Calculated properties

Sb₂O₃ (Pccn); r²SCAN; magnetic moment 0.00 μB/formula unit
InSeI (R3m); r2SCAN+rVV10; magnetic moment 0.00 μB/formula unit
As2Se2S (C2/m); r2SCAN+rVV10; magnetic moment 0.00 μB/formula unit
TiCoLi₂O₄ (C2); r²SCAN; magnetic moment 0.00 μB/formula unit
Co₂ReVB₂ (Pmn2₁); r²SCAN; magnetic moment 0.00 μB/formula unit
AgRaTeF (P4/nmm); r2SCAN+rVV10; magnetic moment 0.00 μB/formula unit
FeLu₃O₆ (Cmc2₁); LC-ωPBE (remark: another spin order may be lower); magnetic moment 5.0 μB/formula unit
rutile MoO₂ (P4₂/mnm); DFT-LDA; magnetic moment 0.00 μB/formula unit
SnNi₃Rb₂F₁₂ (R3̄m); PBE+U (remark: another spin order may be lower); magnetic moment 2.00 μB/formula unit
half-Heusler SnPtU; r²SCAN; magnetic moment 0.00 μB/formula unit
LiBeAs (P4/nmm); r²SCAN; magnetic moment 0.00 μB/formula unit
LaSbTi₂O₆ (R3); GGA-PBE (remark: another spin order may be lower); magnetic moment 2.0 μB/formula unit
HBO (R3̄c); GGA-PBE; magnetic moment 0.00 μB/formula unit
CuZrHf (P4/nmm); r²SCAN; magnetic moment 0.00 μB/formula unit
wolframite-type MoFeO₄; SCAN+rVV10 (remark: other calculations of this phase find no net moment); magnetic moment 4.00 μB/formula unit
cubic GaMn₃ (Fm3̄m); GGA-PBE (remark: not the ground state); magnetic moment 3.90 μB/formula unit